Calculated properties

compound  space group  case  theory  electronic heat capacity coefficient γ [mJ/(mol K²)]
MoNi$_{5}$  #123  -  PBEsol+DMFT  71.52
CrCo$_{2}$ (010) surface  #63  6.4 Å film  PBEsol+DMFT  29.604
MoSi  #221  -  PBEsol+DMFT  8.108
Y$_{4}$NbV$_{3}$Si$_{4}$  #121  -  PBEsol+DMFT  44.96
RuPtP  #216  +0.5% biaxial strain in the (110) plane  PBEsol+DMFT  2.601
Pd4SeS7  P3m1  -  PBEsol+DMFT  10.45
Sr$_{2}$Cu$_{3}$S$_{2}$O$_{3}$  #44  -  PBEsol+DMFT  13.31
PtPd$_{3}$Ni$_{4}$  #139  -  PBEsol+DMFT  87.12
CoPtCu$_{3}$  #8  -  PBEsol+DMFT  60.25
Hf$_{2}$MoFe  #225  -  PBEsol+DMFT  13.196
Cr3Si-type Nb$_{3}$Rh  -  -  PBEsol+DMFT  9.136
Ni$_{5}$GaSi  #123  -  PBEsol+DMFT  13.937
CrGe  #198  +1% biaxial strain in the (001) plane  PBEsol+DMFT  21.70
CuBrCl  #10  -  PBEsol+DMFT  3.921
BaNiIrSi$_{2}$  #119  -  PBEsol+DMFT  6.865
LiAgCu4Ga2S8  Amm2  at 15 GPa  PBEsol+DMFT  21.98
Pb3Ni2S5  Cmmm  -  PBEsol+DMFT  16.91
Co$_{5}$Si  #10  -  PBEsol+DMFT  55.164
ordered VSe$_{0.25}$S$_{1.75}$  #156  -  PBEsol+DMFT  9.240
CaCo$_{2}$Ge$_{2}$  #139  -  PBEsol+DMFT  6.050
Mo$_{2}$Si  #140  -  PBEsol+DMFT  5.568
PdPt$_{5}$AlIn  #71  -  PBEsol+DMFT  14.360
Mg$_{2}$Ru$_{2}$P  #127  -  PBEsol+DMFT  3.945
ZrFeH  #51  -  PBEsol+DMFT  12.555
NiAs-type TiAs  -  at 6 GPa  PBEsol+DMFT  4.724
Ti$_{2}$WIn  #123  -  PBEsol+DMFT  7.004
ordered Ni$_{3}$In$_{0.5}$Al$_{0.25}$Ga$_{0.25}$  #139  -  PBEsol+DMFT  23.140
L12 TiAl3  Pm-3m  -  PBEsol+DMFT  5.852
Ag4Co  Ibam  -0.75% uniaxial strain along [100]  PBEsol+DMFT  99.00
Hf$_{4}$FeAl$_{2}$O  #164  -  PBEsol+DMFT  14.344
V$_{2}$CrIr$_{9}$  #123  -  PBEsol+DMFT  42.52
PtNi$_{5}$  #187  +1.5% biaxial strain in the (0001) plane, other dimensions held  PBEsol+DMFT  159.48